First-principles data

The V_Pt defect in Cs1 H2 Pt1 Rb1 [No. 160] (in the growth that favours it most) was studied in r2SCAN+rVV10 with HSE06 band edges, where its formation energy with Fermi level at valence band top (charge +2) equals -1.55 eV, its formation energy with Fermi level at valence band top (charge +1) equals -0.49 eV and its formation energy with Fermi level at valence band top (charge 0) equals 0.86 eV.

The V_Ca defect in Ca7 Ge3 H3 Li1 [No. 62] (site 8d at 0.09 0.11 0.94, in the growth that favours it most) was studied in r2SCAN with HSE06 band edges (remark: further charges may be stable), where its formation energy with Fermi level at valence band top (charge -1) equals 2.08 eV and its formation energy with Fermi level at valence band top (charge -2) equals 2.32 eV.

The F_O defect in brannerite-type ZnV2O6 (site 4i at 0.35 0 0.89, in the growth that favours it most) was studied in r2SCAN with HSE06 band edges, where its formation energy with Fermi level at valence band top (charge +1) equals -2.09 eV and its formation energy with Fermi level at valence band top (charge 0) equals 0.29 eV.

The Te_Al defect in Al2 Se2 Te1 [No. 109] (in the growth that favours it most) was studied in r2SCAN+rVV10 with HSE06 band edges (remark: further charges may be stable), where its formation energy with Fermi level at valence band top (charge +3) equals 1.39 eV, its formation energy with Fermi level at valence band top (charge +2) equals 1.31 eV, its formation energy with Fermi level at valence band top (charge +1) equals 1.17 eV, its formation energy with Fermi level at valence band top (charge 0) equals 1.87 eV, its formation energy with Fermi level at valence band top (charge -1) equals 3.23 eV and its formation energy with Fermi level at valence band top (charge -2) equals 5.28 eV.

Interstitial Se in LiInSe2 [Pna21] (in the growth that favours it most) was studied in r2SCAN+rVV10 with HSE06 band edges, where its formation energy with Fermi level at valence band top (charge +2) equals 0.51 eV, its formation energy with Fermi level at valence band top (charge +1) equals 0.80 eV, its formation energy with Fermi level at valence band top (charge 0) equals 1.36 eV and its formation energy with Fermi level at valence band top (charge -2) equals 6.17 eV.

Interstitial H in BaYCuSe3 [Cmcm] (in the growth that favours it most) was studied in r2SCAN+rVV10 with HSE06 band edges (remark: further charges may be stable), where its formation energy with Fermi level at valence band top (charge +1) equals 1.00 eV, its formation energy with Fermi level at valence band top (charge 0) equals 2.21 eV and its formation energy with Fermi level at valence band top (charge -1) equals 3.42 eV.

Within r2SCAN with HSE06 band edges, In vacancy in CuIn2PS2 [I-4m2] (in the growth that favours it most) (remark: further charges may be stable) is found to have a formation energy with Fermi level at valence band top (charge +1) of 2.67 eV, a formation energy with Fermi level at valence band top (charge -1) of 3.73 eV, a formation energy with Fermi level at valence band top (charge -2) of 4.48 eV and a formation energy with Fermi level at valence band top (charge -3) of 5.12 eV.

O vacancy in BaTa2O6 [P-31m] (in the growth that favours it most) was studied in r2SCAN with HSE06 band edges, where its formation energy with Fermi level at valence band top (charge +2) equals -5.52 eV, its formation energy with Fermi level at valence band top (charge +1) equals -1.85 eV, its formation energy with Fermi level at valence band top (charge 0) equals 1.92 eV, its formation energy with Fermi level at valence band top (charge -1) equals 6.73 eV and its formation energy with Fermi level at valence band top (charge -2) equals 12.13 eV.

The Li_Mg defect in ilmenite-type MgSnO3 (in the growth that favours it most) was studied in r2SCAN with HSE06 band edges, where its formation energy with Fermi level at valence band top (charge +1) equals 1.45 eV, its formation energy with Fermi level at valence band top (charge 0) equals 2.02 eV and its formation energy with Fermi level at valence band top (charge -1) equals 3.44 eV.

Within r2SCAN with HSE06 band edges, the O_N defect in Ba1 Hf1 N2 [No. 129] (site 2c at 0.25 0.25 0.68, in the growth that favours it most) is found to have a formation energy with Fermi level at valence band top (charge +1) of -2.04 eV and a formation energy with Fermi level at valence band top (charge 0) of 0.24 eV.

Al on Ga's site in GaAl3N4 [Pmn21] (in the growth that favours it most) was studied in r2SCAN with HSE06 band edges, where its formation energy with Fermi level at valence band top (charge 0) equals -0.05 eV.

Interstitial H in BaZnGaF7 [P21/c] (in the growth that favours it most) was studied in r2SCAN with HSE06 band edges, where its formation energy with Fermi level at valence band top (charge +1) equals -3.17 eV and its formation energy with Fermi level at valence band top (charge -1) equals 7.92 eV.